Computed values

- Heusler Co2MnSi (Fm-3m): r2SCAN+rVV10 magnetic moment 5.0 μB/formula unit
- Sr3PbS4 (Pm-3m): r2SCAN+rVV10 magnetic moment 0.00 μB/formula unit
- AgCoPd$_{2}$As$_{2}$ (P-4m2, No. 115): HSE06 hybrid DFT (remark: another spin order may be lower) magnetic moment 2.21 μB/formula unit
- YFeTeO$_{6}$ (P-31c, No. 163): PBE+U (remark: other calculations of this phase find no net moment) magnetic moment 5.00 μB/formula unit
- Rb$_{2}$TlTb$_{3}$S$_{6}$ (C2/m, No. 12): r2SCAN meta-GGA (remark: another spin order may be lower) magnetic moment 18.0 μB/formula unit
- SrCd2Sb2 (P-3m1): r2SCAN+rVV10 magnetic moment 0.00 μB/formula unit
- Cd$_{3}$GeO$_{5}$ (P2$_{1}$, No. 4): r2SCAN meta-GGA magnetic moment 0.00 μB/formula unit
- K$_{6}$Ni$_{2}$Sn$_{5}$As$_{7}$ (P3m1, No. 156): r2SCAN meta-GGA magnetic moment 0.00 μB/formula unit